Q: What does DFT-r2SCAN give for YPdZnIn in F-43m?
A: The Y 4d PDOS per atom integrated over occupied states is 2.4, the occupied Y 4d band center relative to the Fermi level is -2.32 eV, the Pd 4d PDOS per atom integrated over occupied states is 9.3, the occupied Pd 4d band center relative to the Fermi level is -2.97 eV, the Zn 3d PDOS per atom integrated over occupied states is 9.9 and the occupied Zn 3d band center relative to the Fermi level is -7.61 eV.

Q: What does DFT-r2SCAN give for NaCuZrTeSe2 in Cmcm?
A: The Cu 3d PDOS per atom integrated over occupied states is 9.7, the occupied Cu 3d band center relative to the Fermi level is -3.17 eV, the Zr 4d PDOS per atom integrated over occupied states is 2.8, the Te 5s PDOS per atom integrated over occupied states is 1.8, the occupied Te 5s band center relative to the Fermi level is -11.89 eV and the Te 5p PDOS per atom integrated over occupied states is 4.7.

Q: What does r2SCAN+rVV10 give for Ba2Cu2ZrSe5 in C2/m?
A: The Ba 5p PDOS per atom integrated over occupied states is 6.0, the normalized first moment of the occupied Ba 5p projected density of states about the VBM is -13.24 eV, the Cu 3d PDOS per atom integrated over occupied states is 9.7, the normalized first moment of the occupied Cu 3d projected density of states about the VBM is -2.34 eV, the Zr 4d PDOS per atom integrated over occupied states is 2.7 and the Se 4p PDOS per atom integrated over occupied states is 5.0.

Task: estimate the r2SCAN+rVV10 result for C12H14Cl2O4 in C2/c.
Answer: C 2p PDOS per atom integrated over occupied states 2.6, normalized first moment of the occupied C 2p projected density of states about the VBM -4.91 eV, H 1s PDOS per atom integrated over occupied states 0.7, normalized first moment of the occupied H 1s projected density of states about the VBM -4.57 eV, O 2p PDOS per atom integrated over occupied states 4.4 and normalized first moment of the occupied O 2p projected density of states about the VBM -3.95 eV

Q: What does DFT-r2SCAN give for Ti2V4Zn3N3 in C2/c?
A: The N 2p PDOS per atom integrated over occupied states is 4.1 and the occupied N 2p band center relative to the Fermi level is -6.22 eV.

Task: estimate the r2SCAN+rVV10 result for C15H12N2O2 in Cc.
Answer: C 2p PDOS per atom integrated over occupied states 2.7, normalized first moment of the occupied C 2p projected density of states about the VBM -5.18 eV, H 1s PDOS per atom integrated over occupied states 0.7, normalized first moment of the occupied H 1s projected density of states about the VBM -5.98 eV, O 2p PDOS per atom integrated over occupied states 4.4 and normalized first moment of the occupied O 2p projected density of states about the VBM -5.12 eV

Task: estimate the r2SCAN+rVV10 result for C12H30Cl3CoN6 in R-3.
Answer: N 2p PDOS per atom integrated over occupied states 3.7, normalized first moment of the occupied N 2p projected density of states about the VBM -5.92 eV, H 1s PDOS per atom integrated over occupied states 0.6, normalized first moment of the occupied H 1s projected density of states about the VBM -5.93 eV, Co 3d PDOS per atom integrated over occupied states 7.4 and normalized first moment of the occupied Co 3d projected density of states about the VBM -1.45 eV

Task: estimate the DFT-r2SCAN result for NdCoSb3 in Pbcm.
Answer: Sb 5p PDOS per atom integrated over occupied states 3.4 and occupied Sb 5p band center relative to the Fermi level -3.19 eV

Q: What does DFT-r2SCAN give for RbKIn2O2 in Cm?
A: The In 5p PDOS per atom integrated over occupied states is 1.2, the normalized first moment of the occupied In 5p projected density of states about the VBM is -2.38 eV, the O 2p PDOS per atom integrated over occupied states is 5.0 and the normalized first moment of the occupied O 2p projected density of states about the VBM is -3.49 eV.

Task: estimate the r2SCAN+rVV10 result for Bi3In5S12 in Ia-3d.
Answer: S 3p PDOS per atom integrated over occupied states 4.7 and normalized first moment of the occupied S 3p projected density of states about the VBM -1.92 eV

Q: What does DFT-r2SCAN give for La3Pd2PtSn3 in P-62m?
A: The La 5d PDOS per atom integrated over occupied states is 2.1, the occupied La 5d band center relative to the Fermi level is -2.62 eV, the La 4f PDOS per atom integrated over occupied states is 0.2, the occupied La 4f band center relative to the Fermi level is -2.16 eV, the Pd 4d PDOS per atom integrated over occupied states is 9.2 and the occupied Pd 4d band center relative to the Fermi level is -3.55 eV.

Q: What does r2SCAN+U give for ZnNi2IrO6 in R3?
A: The O 2p PDOS per atom integrated over occupied states is 5.0 and the normalized first moment of the occupied O 2p projected density of states about the VBM is -3.76 eV.

Task: estimate the DFT-r2SCAN result for Mg2ZnGa in P4/mmm.
Answer: Zn 3d PDOS per atom integrated over occupied states 10, occupied Zn 3d band center relative to the Fermi level -7.62 eV, Ga 4s PDOS per atom integrated over occupied states 1.7, occupied Ga 4s band center relative to the Fermi level -6.25 eV, Ga 4p PDOS per atom integrated over occupied states 3.4 and occupied Ga 4p band center relative to the Fermi level -2.82 eV

Q: What does DFT-r2SCAN give for LaYPd4 in Cmcm?
A: The La 5d PDOS per atom integrated over occupied states is 2.2, the occupied La 5d band center relative to the Fermi level is -3.05 eV, the La 4f PDOS per atom integrated over occupied states is 0.2, the occupied La 4f band center relative to the Fermi level is -2.75 eV, the Y 4d PDOS per atom integrated over occupied states is 1.8 and the occupied Y 4d band center relative to the Fermi level is -2.38 eV.

Q: What does DFT-r2SCAN give for TaCoIrCu in F-43m?
A: The Cu 3d PDOS per atom integrated over occupied states is 9.7 and the occupied Cu 3d band center relative to the Fermi level is -2.63 eV.

Task: estimate the DFT-r2SCAN result for Zr4PdPt in Cmmm.
Answer: Zr 4d PDOS per atom integrated over occupied states 3.0, occupied Zr 4d band center relative to the Fermi level -1.86 eV, Pd 4d PDOS per atom integrated over occupied states 9.2, occupied Pd 4d band center relative to the Fermi level -3.76 eV, Pt 5d PDOS per atom integrated over occupied states 8.9 and occupied Pt 5d band center relative to the Fermi level -4.11 eV

Q: What does DFT-r2SCAN give for YCu9In2 in R-3m?
A: The In 5p PDOS per atom integrated over occupied states is 2.6 and the occupied In 5p band center relative to the Fermi level is -3.69 eV.

Q: What does r2SCAN+rVV10 give for CeUH2Cl4 in P-6m2?
A: The Ce 5d PDOS per atom integrated over occupied states is 1.6, the normalized first moment of the occupied Ce 5d projected density of states about the VBM is -5.12 eV, the Ce 4f PDOS per atom integrated over occupied states is 1.2, the normalized first moment of the occupied Ce 4f projected density of states about the VBM is -1.08 eV, the U 6d PDOS per atom integrated over occupied states is 1.7 and the normalized first moment of the occupied U 6d projected density of states about the VBM is -5.29 eV.

Q: What does DFT-r2SCAN give for CsLuW2O8 in P2/c?
A: The W 5d PDOS per atom integrated over occupied states is 3.1, the normalized first moment of the occupied W 5d projected density of states about the VBM is -3.77 eV, the O 2p PDOS per atom integrated over occupied states is 4.8 and the normalized first moment of the occupied O 2p projected density of states about the VBM is -2.13 eV.

Q: What does r2SCAN+rVV10 give for LaPdSb2 in P4/nmm?
A: The La 5d PDOS per atom integrated over occupied states is 2.2, the occupied La 5d band center relative to the Fermi level is -2.49 eV, the La 4f PDOS per atom integrated over occupied states is 0.2, the occupied La 4f band center relative to the Fermi level is -1.70 eV, the Pd 4d PDOS per atom integrated over occupied states is 9.3 and the occupied Pd 4d band center relative to the Fermi level is -3.21 eV.

Q: What does DFT-r2SCAN give for RhTaO4 in I41md?
A: The Rh 4d PDOS per atom integrated over occupied states is 7.2, the normalized first moment of the occupied Rh 4d projected density of states about the VBM is -2.75 eV, the Ta 5d PDOS per atom integrated over occupied states is 2.3, the normalized first moment of the occupied Ta 5d projected density of states about the VBM is -5.62 eV, the O 2p PDOS per atom integrated over occupied states is 4.9 and the normalized first moment of the occupied O 2p projected density of states about the VBM is -4.65 eV.

Task: estimate the DFT-r2SCAN result for KAgBiF5 in C2/c.
Answer: K 3p PDOS per atom integrated over occupied states 6.0, normalized first moment of the occupied K 3p projected density of states about the VBM -11.73 eV, Ag 4d PDOS per atom integrated over occupied states 9.9, normalized first moment of the occupied Ag 4d projected density of states about the VBM -0.90 eV, Bi 6s PDOS per atom integrated over occupied states 1.9 and normalized first moment of the occupied Bi 6s projected density of states about the VBM -8.02 eV

Q: What does DFT-r2SCAN give for La2Ir4Ge3Sb in P-4m2?
A: The Sb 5p PDOS per atom integrated over occupied states is 3.1 and the occupied Sb 5p band center relative to the Fermi level is -4.46 eV.

Task: estimate the r2SCAN+rVV10 result for C12H14Cl2N2OS in P-1.
Answer: C 2p PDOS per atom integrated over occupied states 2.7, normalized first moment of the occupied C 2p projected density of states about the VBM -5.13 eV, H 1s PDOS per atom integrated over occupied states 0.6, normalized first moment of the occupied H 1s projected density of states about the VBM -5.35 eV, O 2p PDOS per atom integrated over occupied states 4.6 and normalized first moment of the occupied O 2p projected density of states about the VBM -3.96 eV